Calculated properties

Task: estimate the DFT-r2SCAN result for Hf3Ge [I-4].
Answer: energy above the convex hull 23 meV per atom, cohesive energy 6.26 eV per atom, DOS(E_F) 0.78 per eV per atom, unrenormalized Sommerfeld coefficient γ_0 7.40 mJ/(mol K²), density 12.42 g/cm^3 and ΔE_f with SOC -0.517 eV per atom

Q: What does DFT-r2SCAN give for Tb2Co3Ge5 [Ibam]?
A: The energy above the convex hull is 0.0 meV per atom, the DOS(E_F) is 0.47 per eV per atom, the unrenormalized Sommerfeld coefficient γ_0 is 11.2 mJ/(mol K²), the density is 8.84 g/cm^3 and the μ_net without 4f moments is 0.91 μB per formula unit.